DFT results

r²SCAN predicts that HgCd$_{2}$O$_{3}$ (space group R$\bar{3}$m) has a magnetic moment of 0.00 μB/formula unit.
r²SCAN gives BaGa$_{2}$GeSe$_{6}$ (space group P1) a magnetic moment of 0.00 μB/formula unit.
r²SCAN+rVV10 gives InNiO$_{3}$ (space group Pnma) a magnetic moment of 1.0 μB/formula unit.
r²SCAN+U gives W$_{2}$SiO$_{6}$ (space group Pnma) a magnetic moment of 0.00 μB/formula unit.